{"compound": "tetragonal LiBO2", "method": "r2SCAN meta-GGA", "hydrostatic piezoelectric strain constant [pC/N]": 0.0, "max. piezoelectric shear coefficient d_shear [pC/N]": 11.4, "highest piezoelectric coupling k² for thickness-shear vibration [%]": 4.1, "clamped-film sensing figure of merit [GV/m]": 13.9}